| Formula | Space group | Theory | Remark | Result |
|---|---|---|---|---|
| Ba6CuAg | No. 163 | DFT (r2SCAN) | - | field gradient's asymmetry (Ba) 0.18; field gradient's asymmetry (Cu) 0.00 |
| K3AlO3 | No. 12 | hybrid DFT (HSE06) | - | theoretical band gap 4.61 eV |
| ordered LaAl0.25Ga0.75O3 | No. 2 | hybrid DFT (HSE06) | - | lattice constant a 5.454 Å; lattice constant b 5.479 Å; lattice constant c 7.724 Å; density 7.078 g/cm³; mean distance to the nearest neighbour 2.035 Å |
| RbTbCdTe3 | No. 63 | hybrid DFT (HSE06) | 4f levels left out | theoretical band gap 2.16 eV |
| Mg2Ni6BC | No. 225 | DFT (r2SCAN) | - | field gradient Vzz (C) 0.00 ×10²¹ V/m² |
| CsGa3(SeO3)2F6 | No. 186 | DFT (r2SCAN) | - | energy above hull 0.0 meV/atom; cohesive energy 4.16 eV/atom; density 4.39 g/cm³ |
| La2Mo3O12 | No. 113 | DFT (r2SCAN) | - | electrons per atom (filled shells, O 2p) 4.7; band centre from the valence band top (filled shells, O 2p) -1.62 eV |
| AuAlS2 | No. 9 | r²SCAN shifted to the HSE06 gap | - | theoretical onset above band gap 0.90 eV; onset of direct absorption at 10 per μm 3.46 eV; direct absorption at 589 nm 0.00 per μm; efficiency of an ideal solar cell 0.5 μm thick by direct absorption 2.9 % |